{"compound": "BiPd₆Se", "space_group": "R-3m, rhombohedral", "method": "DFT-r2SCAN", "V_zz(Bi) [×10²¹ V/m²]": 0.94, "(V_xx − V_yy)/V_zz at the Bi site": 0.00, "unsigned quadrupole coupling constant (QCC) of Bi [MHz]": 9.59, "highest Bi NQR frequency [MHz]": 1.60, "V_zz(Se) [×10²¹ V/m²]": -3.51, "(V_xx − V_yy)/V_zz at the Se site": 0.00}
{"compound": "C₆H₄Cl₂CuN₂", "space_group": "P2₁/c, monoclinic", "method": "r²SCAN+rVV10", "V_zz(Cu) [×10²¹ V/m²]": -13.3, "(V_xx − V_yy)/V_zz at the Cu site": 0.26, "unsigned quadrupole coupling constant (QCC) of Cu [MHz]": 70.6, "highest Cu NQR frequency [MHz]": 35.7}
{"compound": "CoBi₄S₇", "space_group": "C2/m, monoclinic", "method": "DFT-r2SCAN", "V_zz(Co) [×10²¹ V/m²]": 10.4, "(V_xx − V_yy)/V_zz at the Co site": 0.35, "unsigned quadrupole coupling constant (QCC) of Co [MHz]": 106, "highest Co NQR frequency [MHz]": 22.4}
{"compound": "CeTl₂Br₆", "space_group": "R-3, rhombohedral", "method": "r²SCAN+rVV10", "V_zz(Tl) [×10²¹ V/m²]": 5.07, "(V_xx − V_yy)/V_zz at the Tl site": 0.00, "V_zz(Ce) [×10²¹ V/m²]": 4.89, "(V_xx − V_yy)/V_zz at the Ce site": 0.00, "V_zz(Br) [×10²¹ V/m²]": 3.65, "(V_xx − V_yy)/V_zz at the Br site": 0.28}
{"compound": "Al₆Hf₆N", "space_group": "Fd-3m, cubic", "method": "DFT-r2SCAN", "V_zz(Hf) [×10²¹ V/m²]": -8.17, "(V_xx − V_yy)/V_zz at the Hf site": 0.20, "unsigned quadrupole coupling constant (QCC) of Hf [MHz]": 666, "highest Hf NQR frequency [MHz]": 142, "V_zz(N) [×10²¹ V/m²]": 0.00}
{"compound": "InNi₂P", "space_group": "Pmmn, orthorhombic", "method": "DFT-r2SCAN", "V_zz(Ni) [×10²¹ V/m²]": -3.08, "(V_xx − V_yy)/V_zz at the Ni site": 0.31, "unsigned quadrupole coupling constant (QCC) of Ni [MHz]": 12.1, "highest Ni NQR frequency [MHz]": 6.13, "V_zz(In) [×10²¹ V/m²]": 2.71, "(V_xx − V_yy)/V_zz at the In site": 0.69}
{"compound": "LaYNiIr", "space_group": "Amm2", "method": "DFT-r2SCAN", "V_zz(La) [×10²¹ V/m²]": -3.18, "(V_xx − V_yy)/V_zz at the La site": 0.73, "unsigned quadrupole coupling constant (QCC) of La [MHz]": 15.8, "highest La NQR frequency [MHz]": 3.20, "V_zz(Y) [×10²¹ V/m²]": 4.86, "(V_xx − V_yy)/V_zz at the Y site": 0.86}
{"compound": "LaCaON", "space_group": "P4/mmm, tetragonal", "method": "DFT-r2SCAN", "V_zz(N) [×10²¹ V/m²]": 2.32, "(V_xx − V_yy)/V_zz at the N site": 0.00, "unsigned quadrupole coupling constant (QCC) of N [MHz]": 1.15, "highest N NQR frequency [MHz]": 0.861}
{"compound": "AlGa₃Ni₄Y₂", "space_group": "P-4m2, tetragonal", "method": "DFT-r2SCAN", "V_zz(Y) [×10²¹ V/m²]": 3.44, "(V_xx − V_yy)/V_zz at the Y site": 0.31, "V_zz(Al) [×10²¹ V/m²]": -1.30, "(V_xx − V_yy)/V_zz at the Al site": 0.00, "unsigned quadrupole coupling constant (QCC) of Al [MHz]": 4.62, "highest Al NQR frequency [MHz]": 1.39}
{"compound": "C₁₇H₁₀F₆N₂NiOS₂", "space_group": "P-1, triclinic", "method": "r²SCAN+rVV10", "V_zz(Ni) [×10²¹ V/m²]": 10.0, "(V_xx − V_yy)/V_zz at the Ni site": 0.54, "unsigned quadrupole coupling constant (QCC) of Ni [MHz]": 39.4, "highest Ni NQR frequency [MHz]": 20.6, "V_zz(O) [×10²¹ V/m²]": -17.7, "(V_xx − V_yy)/V_zz at the O site": 0.12}
{"compound": "Sn₂Pd₆Sc", "space_group": "C2/m, monoclinic", "method": "DFT-r2SCAN", "V_zz(Sc) [×10²¹ V/m²]": 1.86, "(V_xx − V_yy)/V_zz at the Sc site": 0.28, "unsigned quadrupole coupling constant (QCC) of Sc [MHz]": 9.87, "highest Sc NQR frequency [MHz]": 2.10, "V_zz(Sn) [×10²¹ V/m²]": -4.31, "(V_xx − V_yy)/V_zz at the Sn site": 0.16}
{"compound": "Rh₄NiCa₂Sb₃", "space_group": "P-4m2, tetragonal", "method": "DFT-r2SCAN", "V_zz(Ca) [×10²¹ V/m²]": 0.84, "(V_xx − V_yy)/V_zz at the Ca site": 0.73, "unsigned quadrupole coupling constant (QCC) of Ca [MHz]": 0.824, "highest Ca NQR frequency [MHz]": 0.167, "V_zz(Ni) [×10²¹ V/m²]": 0.52, "(V_xx − V_yy)/V_zz at the Ni site": 0.00}
{"compound": "Cr₂ZnCuBa₂F₁₄", "space_group": "C2/c, monoclinic", "method": "r²SCAN+U", "V_zz(Cr) [×10²¹ V/m²]": -1.93, "(V_xx − V_yy)/V_zz at the Cr site": 0.31, "unsigned quadrupole coupling constant (QCC) of Cr [MHz]": 7.00, "highest Cr NQR frequency [MHz]": 3.55}
{"compound": "Ru6GaAl5", "space_group": "Immm", "method": "DFT-r2SCAN", "V_zz(Ga) [×10²¹ V/m²]": 0.19, "(V_xx − V_yy)/V_zz at the Ga site": 0.33, "unsigned quadrupole coupling constant (QCC) of Ga [MHz]": 0.806, "highest Ga NQR frequency [MHz]": 0.410}
{"compound": "NbKCsSe₂S", "space_group": "C2/m, monoclinic", "method": "r²SCAN+rVV10", "V_zz(Cs) [×10²¹ V/m²]": 2.27, "(V_xx − V_yy)/V_zz at the Cs site": 0.15, "unsigned quadrupole coupling constant (QCC) of Cs [MHz]": 0.188, "highest Cs NQR frequency [MHz]": 0.040, "V_zz(K) [×10²¹ V/m²]": -0.63, "(V_xx − V_yy)/V_zz at the K site": 0.33}
{"compound": "La3NSe3", "space_group": "Pnma", "method": "r²SCAN+rVV10", "V_zz(N) [×10²¹ V/m²]": -0.63, "(V_xx − V_yy)/V_zz at the N site": 0.75, "unsigned quadrupole coupling constant (QCC) of N [MHz]": 0.310, "highest N NQR frequency [MHz]": 0.290}
{"compound": "Na6RaO4", "space_group": "P42/nmc", "method": "DFT-r2SCAN", "V_zz(Ra) [×10²¹ V/m²]": 8.60, "(V_xx − V_yy)/V_zz at the Ra site": 0.00, "V_zz(O) [×10²¹ V/m²]": -2.94, "(V_xx − V_yy)/V_zz at the O site": 0.50, "unsigned quadrupole coupling constant (QCC) of O [MHz]": 1.82, "highest O NQR frequency [MHz]": 0.522}
{"compound": "rubidium iron molybdate (RbFeMo₂O₈)", "space_group": "P-3, trigonal", "method": "r²SCAN+U", "V_zz(Rb) [×10²¹ V/m²]": -3.08, "(V_xx − V_yy)/V_zz at the Rb site": 0.00, "unsigned quadrupole coupling constant (QCC) of Rb [MHz]": 9.94, "highest Rb NQR frequency [MHz]": 4.97, "V_zz(Fe) [×10²¹ V/m²]": -0.55, "(V_xx − V_yy)/V_zz at the Fe site": 0.01}
{"compound": "lithium cadmium borate (LiCdBO₃)", "space_group": "P-1, triclinic", "method": "DFT-r2SCAN", "V_zz(Li) [×10²¹ V/m²]": 0.10, "(V_xx − V_yy)/V_zz at the Li site": 0.27, "unsigned quadrupole coupling constant (QCC) of Li [MHz]": 0.097, "highest Li NQR frequency [MHz]": 0.049, "V_zz(Cd) [×10²¹ V/m²]": 5.00, "(V_xx − V_yy)/V_zz at the Cd site": 0.69}
{"compound": "lithium tetrachlorogallate (LiGaCl₄)", "space_group": "I-4, tetragonal", "method": "r²SCAN+rVV10", "V_zz(Li) [×10²¹ V/m²]": -0.014, "(V_xx − V_yy)/V_zz at the Li site": 0.00, "unsigned quadrupole coupling constant (QCC) of Li [MHz]": 0.014, "highest Li NQR frequency [MHz]": 0.007, "V_zz(Ga) [×10²¹ V/m²]": -0.113, "(V_xx − V_yy)/V_zz at the Ga site": 0.00}
{"compound": "ZnIr₂Sc", "space_group": "P4/mmm, tetragonal", "method": "DFT-r2SCAN", "V_zz(Sc) [×10²¹ V/m²]": 0.32, "(V_xx − V_yy)/V_zz at the Sc site": 0.00, "unsigned quadrupole coupling constant (QCC) of Sc [MHz]": 1.72, "highest Sc NQR frequency [MHz]": 0.369, "V_zz(Zn) [×10²¹ V/m²]": -0.42, "(V_xx − V_yy)/V_zz at the Zn site": 0.00}
{"compound": "Rb2KNiF6", "space_group": "I4/mmm", "method": "r²SCAN+U", "V_zz(Rb) [×10²¹ V/m²]": -0.89, "(V_xx − V_yy)/V_zz at the Rb site": 0.00, "unsigned quadrupole coupling constant (QCC) of Rb [MHz]": 2.86, "highest Rb NQR frequency [MHz]": 1.43, "V_zz(K) [×10²¹ V/m²]": 1.06, "(V_xx − V_yy)/V_zz at the K site": 0.00}
{"compound": "PtBaCl₄", "space_group": "I-4m2, tetragonal", "method": "r²SCAN+rVV10", "V_zz(Ba) [×10²¹ V/m²]": -3.61, "(V_xx − V_yy)/V_zz at the Ba site": 0.00, "unsigned quadrupole coupling constant (QCC) of Ba [MHz]": 20.6, "highest Ba NQR frequency [MHz]": 10.3, "V_zz(Cl) [×10²¹ V/m²]": 19.5, "(V_xx − V_yy)/V_zz at the Cl site": 0.39}
{"compound": "La2VPt3Ge4", "space_group": "P-4m2", "method": "DFT-r2SCAN", "V_zz(La) [×10²¹ V/m²]": 3.59, "(V_xx − V_yy)/V_zz at the La site": 0.21, "unsigned quadrupole coupling constant (QCC) of La [MHz]": 17.9, "highest La NQR frequency [MHz]": 3.81}